Calculated properties

## Ga4Co9Nd [No. 140]
r²SCAN results
net moment without 4f moments: 13.75 μB per formula unit
magnetisation without 4f moments: 0.86 T
spin polarisation at Fermi level percent without 4f moments: -39